Calculated properties

[PBEsol, harmonic] BaRe₂P₂ in I4/mmm: ratio of the lowest phonon gap's upper edge to its lower (1 if there is no gap) by PBEsol = 1.86, zero-point energy by PBEsol = 36.6 meV per atom, vibrational entropy at 298 K by PBEsol = 167.0 J/(mol K)
[PBEsol, harmonic] LaRh6Si4 in P-6m2: ratio of the lowest phonon gap's upper edge to its lower (1 if there is no gap) by PBEsol = 1.08, zero-point energy by PBEsol = 41.3 meV per atom, vibrational entropy at 298 K by PBEsol = 297 J/(mol K)
[PBEsol, harmonic] PrPdZn₄ in P-6m2: ratio of the lowest phonon gap's upper edge to its lower (1 if there is no gap) by PBEsol = 1, zero-point energy by PBEsol = 23.6 meV per atom, vibrational entropy at 298 K by PBEsol = 238.8 J/(mol K)
[PBEsol, harmonic] RbNa₂Zn₃As₃ in P6₃/mcm, element: Na: ratio of the lowest phonon gap's upper edge to its lower (1 if there is no gap) by PBEsol = 1.04, zero-point energy by PBEsol = 23.9 meV per atom, vibrational entropy at 298 K by PBEsol = 369.9 J/(mol K), mean frequency of Na's vibrations by PBEsol = 100 cm⁻¹, mean force constant of Na by PBEsol = 14 N/m, root-mean-square displacement of Na along one axis at 0 K by PBEsol = 0.0879 Å
[PBEsol, harmonic] zinc-blende ZnS in F-43m: ratio of the lowest phonon gap's upper edge to its lower (1 if there is no gap) by PBEsol = 1.32, zero-point energy by PBEsol = 39.8 meV per atom, vibrational entropy at 298 K by PBEsol = 58.6 J/(mol K) [experiment: standard entropy 57.7 J/(mol K) (298 K, more stable of two crystalline forms)]
[PBEsol, harmonic] RbCdP in P6₃/mmc, element: Rb: ratio of the lowest phonon gap's upper edge to its lower (1 if there is no gap) by PBEsol = 1.9, zero-point energy by PBEsol = 23.8 meV per atom, vibrational entropy at 298 K by PBEsol = 129.6 J/(mol K), mean frequency of Rb's vibrations by PBEsol = 70 cm⁻¹, mean force constant of Rb by PBEsol = 26 N/m, root-mean-square displacement of Rb along one axis at 0 K by PBEsol = 0.0552 Å
[PBEsol, harmonic] Tm₆In₂B in Fm-3m: ratio of the lowest phonon gap's upper edge to its lower (1 if there is no gap) by PBEsol = 1.05, zero-point energy by PBEsol = 25.5 meV per atom, vibrational entropy at 298 K by PBEsol = 387.9 J/(mol K), harmonic heat capacity at 298 K by PBEsol = 211.5 J/(mol K)
[PBEsol, harmonic] Ra₂CaMoO₆ in Fm-3m: ratio of the lowest phonon gap's upper edge to its lower (1 if there is no gap) by PBEsol = 1.03, zero-point energy by PBEsol = 52.5 meV per atom, vibrational entropy at 298 K by PBEsol = 267 J/(mol K), harmonic heat capacity at 298 K by PBEsol = 207 J/(mol K)
[PBEsol, harmonic] D022 HfGa3 in I4/mmm, element: Ga: ratio of the lowest phonon gap's upper edge to its lower (1 if there is no gap) by PBEsol = 1, zero-point energy by PBEsol = 26.4 meV per atom, vibrational entropy at 298 K by PBEsol = 146.8 J/(mol K), harmonic heat capacity at 298 K by PBEsol = 95.6 J/(mol K), mean frequency of Ga's vibrations by PBEsol = 147 cm⁻¹, root-mean-square displacement of Ga along one axis at 298 K by PBEsol = 0.091 Å
[PBEsol, harmonic] BaPb₂F₆ in P-3m1: ratio of the lowest phonon gap's upper edge to its lower (1 if there is no gap) by PBEsol = 1.17, zero-point energy by PBEsol = 29.8 meV per atom, vibrational entropy at 298 K by PBEsol = 324.0 J/(mol K)
[PBEsol, harmonic] LaPt2Si2 in P4/nmm: ratio of the lowest phonon gap's upper edge to its lower (1 if there is no gap) by PBEsol = 1.8, zero-point energy by PBEsol = 33.5 meV per atom, vibrational entropy at 298 K by PBEsol = 172.0 J/(mol K)
[PBEsol, harmonic] BaPtP in P-6m2: ratio of the lowest phonon gap's upper edge to its lower (1 if there is no gap) by PBEsol = 1.83, zero-point energy by PBEsol = 25.0 meV per atom, vibrational entropy at 298 K by PBEsol = 124.5 J/(mol K)